| Crystal | Space group | Theory | Rigidity modulus [GPa] | Young's modulus [GPa] | Poisson's ratio | D_calc [g/cm³] | Bulk modulus of elasticity [GPa] | Universal anisotropy factor AU |
|---|---|---|---|---|---|---|---|---|
| Y4SnAsTe2 | P2/m | r²SCAN+rVV10 | 42.2 | 105 | 0.24 | 5.91 | 66.6 | 0.96 |
| BaZn2Ge2 | I4/mmm | r2SCAN meta-GGA | 39.3 | 96.5 | 0.23 | 6.35 | 59.3 | 0.18 |